r²SCAN+U shifted to the HSE06 gap gives MgMn6Nb4O18 (No. 143) a calculated onset above band gap of 0.37 eV, an onset of direct absorption at 10 per μm of 2.71 eV, a direct absorption at 589 nm of 0.19 per μm and an efficiency of an ideal solar cell 0.5 μm thick by direct absorption of 21.6 %.
r2SCAN gives Au4Nb5Pd (No. 123) a mean Bader basin volume (Nb) of 14.6 Å³, a mean Bader basin volume (Pd) of 18.2 Å³ and a mean Bader basin volume (Au) of 20.0 Å³.
r2SCAN predicts that Sn3Pb3Si4Ge2 (Cm) has a density of 5.929 g/cm³, a mean distance to the nearest neighbour of 2.533 Å, a lattice constant a of 7.540 Å, a lattice constant b of 12.93 Å, a lattice constant c of 7.543 Å and a β of the conventional cell of 109.8 °.
r²SCAN+U gives Lu2CuMnO5 (P-6m2) a bulk modulus of 157 GPa.
PBEsol gives Cu4Ni2Sc (No. 139) a density of states within about 0.2 eV of the Fermi level of 0.566 states/eV per atom, a shear modulus (Hill average) of 54.77 GPa, a Young's modulus (Hill average) of 147.4 GPa, an elastic constant C11 of 213.5 GPa, an elastic constant C12 of 160.6 GPa and an elastic constant C13 of 99.27 GPa.
PBEsol predicts that Br6CaLaNa (No. 143) ((11-20) in-plane biaxial strain of -0.75%) has a lowest optical phonon at the zone centre (negative if imaginary) of 45.75 cm⁻¹, a mean electronic relative permittivity of 4.302 and a long-wavelength refractive index (mean over directions) of 2.074.
r2SCAN gives Sc4PdInAl2 (R-3m) a colour CIELAB (L*) of 75, a colour CIELAB (a*) of 0.00, a colour CIELAB (b*) of 7 and a colour CIELAB (C*) of 7.
HSE06 + spin-orbit coupling gives p-type transport in rhombohedral Al4C3 a highest power factor over relaxation time (300 K) of 16 ×10¹⁰ W/(m K² s), a highest power factor over relaxation time (600 K) of 33 ×10¹⁰ W/(m K² s) and a highest power factor over relaxation time (900 K) of 51 ×10¹⁰ W/(m K² s).
r²SCAN+rVV10 gives C4H14CaN2O7 (No. 2) a gap slope with pressure of 142 meV/GPa, a calculated gap slope with log volume of -2.18 eV, a calculated least direct gap slope with log volume of -1.41 eV and a hydrostatic bulk modulus of 15.3 GPa.
r²SCAN+rVV10 predicts that NaSc5Te8 (No. 12) has an energy above hull of 47 meV/atom, a cohesive energy of 4.40 eV/atom, a density of 4.88 g/cm³ and a formation energy with spin-orbit coupling of -1.377 eV/atom.
AM05 gives Cr2MnTa (No. 216) a density of states within about 0.2 eV of the Fermi level of 0.690 states/eV per atom and a mean Fermi velocity of 2.414 10⁵ m/s.
r2SCAN predicts that Pd3Ti2Zn (No. 99) has an absorption of a small sphere in water (400 to 700 nm) of 10 μm²/μm³ and an absorption of a small sphere in water (700 to 1350 nm) of 4.7 μm²/μm³.
r2SCAN predicts that Mg8Pd4Sr (No. 139) has an interband ε2 (0.5 eV) of 118, an interband ε2 (0.75 eV) of 48, an interband ε2 (1 eV) of 28, an interband ε2 (1.25 eV) of 20, an interband ε2 (1.5 eV) of 14 and an interband ε2 (2 eV) of 9.5.
r²SCAN with HSE06 band edges gives Pd5In3 on a GaSb(100) substrate (remark: this method failed its lab check) an electron barrier of 0.31 eV and a hole barrier of 0.22 eV.
r²SCAN+rVV10 gives ordered Sr3Sb0.5P1.5 (No. 11) an electron density of states mass of 0.40 m_e, an effective density of conduction states at 300 K of 6.4e+18 per cm³, a distance to the next conduction band of 0.05 eV, a hole mass of 0.57 m_e, a hole density of states mass of 2.1 m_e and an effective density of valence states at 300 K of 7.8e+19 per cm³.
r2SCAN gives NbNiRbS3 (No. 11) a states at the Fermi level per eV per atom of its element (Ni 3d) of 0.19, a states at the Fermi level per eV per atom of its element (Nb 4d) of 0.15 and a states at the Fermi level per eV per atom of its element (S 3p) of 0.037.